DFT results

Formula  Space group  Method  Remark  Result
Cu3AgP8  P1  r2SCAN meta-GGA  -  unit cell volume 201.4 Å³; number of atoms in the cell 12; volume per atom 16.78 Å³
Rb2ZnBeFeTe4  C2/c  r²SCAN+rVV10  -  unit cell volume (Z = 4) 1095 Å³
SrNiF6  R-3m  DFT-LDA  -  unit cell volume (hexagonal axes, 24 atoms) 270.3 Å³
Cu2MoTe4  P-42m  rev-vdW-DF2  -  unit cell volume 195.8 Å³; number of formula units Z 1
ZrTi3O8  Immm  rigid-ion Morse (force field)  -  unit cell volume 266.0 Å³; number of formula units Z 2
AuIn4  C2/m  GGA-PBEsol  -  unit cell volume 238.1 Å³; number of atoms in the cell 10
beta-CrPO4  -  GGA-PBEsol  not the ground state  unit cell volume (Z = 4) 245.7 Å³
Cs2Co3S4  P63/mmc  r2SCAN meta-GGA  -  unit cell volume (18 atoms) 445.9 Å³; volume per atom 24.77 Å³
La3Bi2Ga3O12  I41/acd  r2SCAN meta-GGA  -  unit cell volume 2357 Å³; number of formula units Z 8; volume per atom 14.73 Å³
PtCdAl4  C2/m  WC  -  unit cell volume 228.1 Å³; number of atoms in the cell 12; volume per atom 19.01 Å³
Co15Pt5Cu3Ge  P-3m1  r2SCAN meta-GGA  -  unit cell volume 578.9 Å³; number of atoms in the cell 48; volume per atom 12.06 Å³
BaSrNBr  R3m  WC  -  unit cell volume (hexagonal axes, Z = 3) 312.1 Å³; volume per atom 26.01 Å³